[HSE06] orthorhombic Ga2AlN2As (Imm2), (100) face, 3.4 Å film: calculated band gap = 0.98 eV
[r²SCAN] La3MnGaS7 (P63), at 300 K: single-grain lattice thermal conductivity κ_l (a axis, 100 nm grain) = 1.0 W/(m·K), grain-interior phonon thermal conductivity parallel to b at 100 nm grain size = 1.0 W/(m·K), lattice thermal conductivity along the c axis within a single 100 nm grain = 1.6 W/(m·K)